We ran DFT-r2SCAN on monoclinic Na3Ce2MgS6 [C2/m] and found that its theoretical band gap is 0.00 eV.

We ran HISS on tetragonal Nb3Mo2Co [P4/mmm] and found that its theoretical band gap is 0.00 eV.

We ran DFT-HSE06 on orthorhombic Rb4Zn7As7 [Cmcm] and found that its theoretical band gap is 0.00 eV.

When orthorhombic ordered Cd0.75Mg0.25S0.5Se0.5 [Cmmm] is calculated with DFT-r2SCAN, the theoretical band gap is 0.16 eV.